Task: estimate the HSE06+D3(BJ) result for Mo₃VS₂Se₆ (space group P3m1).
Answer: volume of the unit cell (Z = 1) 218.5 Å³ and volume per atom 18.21 Å³

Task: estimate the DFT-r2SCAN result for NiNbSi (space group Pnma).
Answer: volume of the unit cell 160.7 Å³ and number of atoms in the cell 12

Q: What does DFT (LDA) give for ferroelectric TaLiO₃?
A: The volume of the unit cell (hexagonal axes) is 304.7 Å³, the number of formula units Z is 6 and the volume per atom is 10.16 Å³.

Task: estimate the r2SCAN+rVV10 result for In5P3SO2 (space group Pmm2).
Answer: volume of the unit cell (Z = 1) 265.7 Å³

Task: estimate the DFT-r2SCAN result for FeTc₂Ge₅ (space group P4̄n2).
Answer: volume of the unit cell (Z = 4) 472.6 Å³

Task: estimate the DFT-r2SCAN result for AlTa₂ZrC₂ (space group P6₃/mmc).
Answer: volume of the unit cell (12 atoms) 167.0 Å³

Q: What does DFT-PBE give for Nb₃CuO₈ (space group P2₁/c)?
A: The volume of the unit cell is 572.6 Å³ and the number of formula units Z is 4.

Q: What does DFT-PBEsol give for Ga₂PtZr₂ (space group P4/mbm)?
A: The volume of the unit cell is 174.5 Å³ and the number of formula units Z is 2.

Task: estimate the DFT-r2SCAN result for CaFe2O4-type Ti₂NaO₄.
Answer: volume of the unit cell 291.8 Å³ and number of atoms in the cell 28

Q: What does HISS give for Ni₄PtCo₂Fe (space group Pmmm)?
A: The volume of the unit cell (8 atoms) is 99.17 Å³.

Task: estimate the PET-OMat-S (machine-learned potential) result for CdK₂Cl₄ (space group I4/mmm).
Answer: volume of the unit cell (14 atoms) 439.7 Å³

Q: What does CHGNet 0.3.0 (machine-learned potential) give for SnO (space group Fm-3m)?
A: The volume of the unit cell (Z = 4) is 134.1 Å³.